[r2SCAN+rVV10, against HSE06's band edges] LiAl2AsS2 (space group No. 119), Ge_As: defect's donor level, below the conduction-band bottom = 2.24 eV, defect's acceptor level, above the valence-band top = 1.27 eV, defect's deepest level, from the nearer band edge = 1.27 eV, peak energy of the acceptor's emission = 1.11 eV, defect's classical barrier to capture = 0.75 eV
[r2SCAN+U] MgFeRhO4 (space group No. 91), at 300 kelvin: cubic forces at classical thermal displacements percent of harmonic = 16, four phonon percent of heat carrying phonons scattering = 3, tunnelling percent of conductivity = 1